First-principles data

Crystal	Symmetry	Case	Theory	Result	observed
thallium(I) tetrachlorogallate	Pnma	-	r2SCAN+rVV10	average volume per atom 28 Å3/atom	-
brannerite-type zinc metavanadate	-	antisite vanadium on the Zn sublattice	r2SCAN with HSE06 band edges	trap level E_t − E_v (3+/2+) 1.70 eV; trap depth E_c − E_t (3+/2+) 2.12 eV; trap level E_t − E_v (2+/+) 1.97 eV; trap depth E_c − E_t (2+/+) 1.84 eV; trap level E_t − E_v (+/0) 2.83 eV; donor ionization energy (+/0) 0.99 eV	-
AuGe₇V₁₆O₄₈	P1̄	-	r2SCAN+U	density 5.15 g/cm^3; energy relative to the most stable decomposition products 81 meV per atom	-
Y₃GaS₆	Cmc2₁	-	G0W0@r2SCAN (with r2SCAN's spin-orbit coupling added)	calculated G0W0+SOC direct band gap 3.56 eV; calculated minimum direct gap minus fundamental gap from G0W0 with spin-orbit coupling 0.02 eV	-
Zr₄P₂Se₃S	Pm	-0.75% uniaxial strain along [100]	HSE06+D3(BJ)	calculated electronic band gap 0.0 eV	-
Mg₈SnSi₃O₁₆	Pm	-	revTPSS	strong-absorption onset (α = 10 μm⁻¹) 4.338 eV; spectral reflectance at 589 nm 7.989 %; optical constant n at 589 nm 1.788; optical extinction coefficient at a wavelength of 589 nm 0.000; optical constant n at 193 nm 1.967; optical extinction coefficient at a wavelength of 193 nm 0.135	-
PtP₂(110) [Pa3̄] with a BP(110) [F4̄3m] overlayer	-	-	r2SCAN+rVV10 with HSE06 band edges	valence band discontinuity ΔE_v (positive if higher in the film) -0.04 eV; conduction band discontinuity ΔE_c (positive if higher in the film) 0.15 eV	-
Ruddlesden–Popper Sr3Ti2O7	I4/mmm	-0.75% biaxial strain in the (100) plane	TASK	calculated electronic band gap 2.8 eV	unstrained Sr3Ti2O7 (layered perovskite, I4/mmm): band gap 3.2 eV
CdZnTe2	P-4m2	holes	HSE06 with spin–orbit coupling	maximum power factor divided by relaxation time at room temperature 5.5 ×10¹⁰ W/(m K² s); maximum power factor divided by relaxation time at 600 K 16 ×10¹⁰ W/(m K² s); maximum power factor divided by relaxation time at 900 K 30 ×10¹⁰ W/(m K² s)	-
Cs₃Rb₃Te₂Se₄	P6̄2m	-	r2SCAN+rVV10	nearest-neighbour Se–Se distance 2.41 Å; nearest-neighbour Te–Te distance 2.79 Å; shortest Rb–Se bond length 3.45 Å; shortest Cs–Se bond length 3.69 Å	-
BaGa₂Si₂O₈	C2/c	point defect Cr_Ga, site 8f at 0.13 0.43 0.89	r2SCAN with HSE06 band edges	trap level E_t − E_v (2+/+) 1.08 eV; trap depth E_c − E_t (2+/+) 4.92 eV; trap level E_t − E_v (+/0) 3.32 eV; donor ionization energy (+/0) 2.68 eV	-
RbKS	Pnma	at 300 K	r2SCAN+rVV10	κ_L along a in a single 100 nm grain 0.73 W m-1 K-1; single-grain lattice thermal conductivity κ_l (b axis, 100 nm grain) 0.88 W m-1 K-1; lattice thermal conductivity along the c axis within a single 100 nm grain 0.91 W m-1 K-1	-
Na₂Y₂SnS₆	C2/m	-	r2SCAN shifted to the HSE06 gap	RI (λ = 589 nm, ⊥ ab plane) 2.28; refractive index along the a axis at 589 nm 2.55; refractive index n along [010] at λ = 589 nm 2.55	-
brannerite-type magnesium metavanadate	C2/m	-	r2SCAN+rVV10	principal component of the electric field gradient at the magnesium site -0.72 ×10²¹ V/m²; Mg quadrupolar asymmetry parameter η_Q 0.98; size of the Mg NMR quadrupolar coupling C_Q 3.46 MHz; Mg NQR frequency ν_NQR (highest line) 0.918 MHz; principal component of the electric field gradient at the vanadium site 4.41 ×10²¹ V/m²; V quadrupolar asymmetry parameter η_Q 0.32	-
ZnAl4O7	C2/c	-	r2SCAN	shortest Al–O bond length 1.75 Å; shortest Zn–O bond length 1.98 Å	-
Rh₄PdAl₅	P4/mmm	-	r2SCAN	bulk modulus 204 GPa	-